Q: What does HSE06 give for cubic tripotassium antimonide (Fm-3m)?
A: The calculated band gap is 1.47 eV.
Experimentally, it has a band gap of 1.4 eV (cubic, p-type photocathode).